Simulation summary

Within r2SCAN meta-GGA, Hf3ZrFe4 (space group P4/mmm) is found to have a distance between the nearest hafnium and iron atoms of 2.72 Å and a distance between the nearest zirconium and iron atoms of 2.74 Å. Within r2SCAN meta-GGA, Tc2Ba3NaO9 (space group P-3m1, no. 164) is found to have a distance between the nearest technetium and oxygen atoms of 1.85 Å, a distance between the nearest sodium and oxygen atoms of 2.25 Å and a distance between the nearest barium and oxygen atoms of 2.85 Å. Within r2SCAN meta-GGA, MgIrO4 (space group Pnc2) is found to have a distance between the nearest iridium and oxygen atoms of 1.87 Å and a distance between the nearest magnesium and oxygen atoms of 2.01 Å. Sn3Ca4Sr3N2 (space group Cmmm, no. 65) was studied in r2SCAN meta-GGA, where its distance between the nearest calcium and nitrogen atoms equals 2.26 Å, its distance between the nearest strontium and nitrogen atoms equals 2.58 Å, its minimum Sn–Sn interatomic distance equals 3.20 Å and its distance between the nearest strontium and tin atoms equals 3.53 Å. Within r2SCAN+U, VMgBaF7 (space group P21/c, no. 14) is found to have a distance between the nearest vanadium and fluorine atoms of 1.88 Å, a distance between the nearest magnesium and fluorine atoms of 1.90 Å and a distance between the nearest barium and fluorine atoms of 2.59 Å. Within r2SCAN+rVV10, RhAg2NaCl8 (space group P-1, no. 2) is found to have a distance between the nearest rhodium and chlorine atoms of 2.34 Å, a distance between the nearest silver and chlorine atoms of 2.41 Å and a distance between the nearest sodium and chlorine atoms of 2.73 Å. Cu2RbTeSe (space group I4mm, no. 107) was studied in r2SCAN meta-GGA, where its distance between the nearest copper and selenium atoms equals 2.46 Å, its distance between the nearest copper and tellurium atoms equals 2.61 Å and its distance between the nearest rubidium and selenium atoms equals 3.47 Å. simple cubic Bi (space group Pm-3m) was studied in r2SCAN+rVV10, where its minimum Bi–Bi interatomic distance equals 3.24 Å. K6AuCl5 (space group C2/m) was studied in r2SCAN+rVV10, where its distance between the nearest potassium and chlorine atoms equals 3.06 Å and its distance between the nearest potassium and gold atoms equals 3.23 Å. Ga4Cu3RuY2 (space group P-4m2, no. 115) was studied in r2SCAN meta-GGA, where its distance between the nearest copper and gallium atoms equals 2.39 Å, its distance between the nearest ruthenium and gallium atoms equals 2.45 Å and its distance between the nearest yttrium and copper atoms equals 3.09 Å. Within r2SCAN+rVV10, PaCsBr6 (space group R-3m, no. 166) is found to have a distance between the nearest protactinium and bromine atoms of 2.70 Å and a distance between the nearest cesium and bromine atoms of 4.15 Å. IrSnFeO6 (space group P-31c, no. 163) was studied in r2SCAN+U, where its distance between the nearest iridium and oxygen atoms equals 1.96 Å, its distance between the nearest iron and oxygen atoms equals 2.06 Å and its distance between the nearest tin and oxygen atoms equals 2.06 Å. Within r2SCAN+U, Al2YbCeO6 (space group Imm2, no. 44) is found to have a distance between the nearest aluminum and oxygen atoms of 1.88 Å, a distance between the nearest ytterbium and oxygen atoms of 2.28 Å and a distance between the nearest cerium and oxygen atoms of 2.29 Å. Hf3Mn2Si3 (space group Cmcm) was studied in r2SCAN meta-GGA, where its distance between the nearest manganese and silicon atoms equals 2.34 Å and its distance between the nearest hafnium and silicon atoms equals 2.72 Å. Within r2SCAN meta-GGA, Ti5Rh6Ge (space group P2/m) is found to have a distance between the nearest rhodium and germanium atoms of 2.55 Å, a distance between the nearest titanium and rhodium atoms of 2.56 Å and a minimum Ti–Ti interatomic distance of 2.58 Å. Within r2SCAN meta-GGA, InZn6Ti5 (space group Immm, no. 71) is found to have a distance between the nearest titanium and zinc atoms of 2.72 Å and a distance between the nearest zinc and indium atoms of 2.81 Å. Within r2SCAN meta-GGA, V5CrMn6 (space group Immm) is found to have a distance between the nearest vanadium and manganese atoms of 2.58 Å and a distance between the nearest chromium and manganese atoms of 2.61 Å. Within r2SCAN meta-GGA, PdBa2 (space group I41/amd, no. 141) is found to have a distance between the nearest barium and palladium atoms of 3.17 Å. Within r2SCAN meta-GGA, ErZnAsO (space group P4/nmm) is found to have a distance between the nearest erbium and oxygen atoms of 2.22 Å and a distance between the nearest zinc and arsenic atoms of 2.53 Å. Within r2SCAN+rVV10, ordered K2NaSb0.5As0.5 (space group P-6m2, no. 187) is found to have a distance between the nearest sodium and arsenic atoms of 3.15 Å, a distance between the nearest sodium and antimony atoms of 3.15 Å, a minimum K–K interatomic distance of 3.38 Å and a distance between the nearest potassium and arsenic atoms of 3.50 Å. AlPtSrBa (space group R3m, no. 160) was studied in r2SCAN+rVV10, where its distance between the nearest platinum and aluminum atoms equals 2.52 Å, its distance between the nearest strontium and aluminum atoms equals 3.30 Å and its distance between the nearest barium and platinum atoms equals 3.43 Å. Within r2SCAN meta-GGA, GaZnPdBa (space group R3m, no. 160) is found to have a distance between the nearest palladium and gallium atoms of 2.56 Å, a distance between the nearest zinc and gallium atoms of 2.64 Å and a distance between the nearest barium and palladium atoms of 3.25 Å. Within r2SCAN+rVV10, Ag3KTe2 (space group C2/m, no. 12) is found to have a distance between the nearest silver and tellurium atoms of 2.74 Å and a distance between the nearest potassium and tellurium atoms of 3.56 Å. Within r2SCAN meta-GGA, Zr2Ta3Ir (space group P63/mmc) is found to have a distance between the nearest tantalum and iridium atoms of 2.70 Å and a distance between the nearest zirconium and tantalum atoms of 3.11 Å.